Calculated properties

1. Ti2GaN (#166): r2SCAN meta-GGA volume per atom 12.9 Å³ per atom
2. CuInTeS (#24): HSE06 hybrid DFT calculated Eg 0.81 eV
3. BaPdBi2 (#63): PET-MAD-S 1.6 (machine-learned potential) frequency of the lowest Γ-point optical mode (negative values denote imaginary frequencies) 19.74 cm⁻¹
4. ScRuN (P4/mmm): r2SCAN meta-GGA maximum local magnetic moment 1.06 Bohr magnetons, magnetisation μ0M 0.00 T, magnitude of the spin polarisation P at the Fermi energy 0.00 %, E(lowest non-FM order) − E(FM) -42 meV per magnetic atom